| compound | symmetry | theory | result |
|---|---|---|---|
| CrGa2 | P6/mmm | HISS | volume of the conventional unit cell 49.93 Å³; number of atoms in the cell 3 |
| VRuIr6 | P4/mmm | SCAN | cell volume V 107.1 Å³; number of atoms in the cell 8; volume per atom 13.39 Å³ |
| Pt3Al | Pm-3m | LAK | unit cell volume (4 atoms) 60.57 Å³; volume per atom 15.14 Å³ |
| Co4Ni3Pt3Cu2 | I4/mmm | PET-OMat-S (machine-learned potential) | unit cell volume (24 atoms) 295.6 Å³; volume per atom 12.32 Å³ |
| KPd2Br5 | C2/c | r²SCAN+rVV10 | cell volume V (Z = 4) 898.9 Å³ |
| B2 CoAl | Pm-3m | PBEsol | unit cell volume 22.50 Å³; number of atoms in the cell 2; volume per atom 11.25 Å³ |
| Tl2SbBi | I-42d | PBEsol | unit cell volume 615.7 Å³; number of formula units Z 4 |
| LuPd2Ag2 | Cmmm | r2SCAN | conventional cell volume (Z = 4) 346.2 Å³; volume per atom 17.31 Å³ |